## Bi2Te2O5(TeO3)2 in P2_1/c
derived from HSE06, and from the study of self-trapping (r2SCAN, with the carrier's self-interaction removed), with any spin-orbit correction results
calculated self-trapped electron level above the VBM (any SOC correction included in the gap): 0.91 eV

## Bi2Mo3O12 in P21/c
derived from HSE06, and from the study of self-trapping (r2SCAN, with the carrier's self-interaction removed), with any spin-orbit correction results
calculated self-trapped electron level above the VBM (any SOC correction included in the gap): 1.95 eV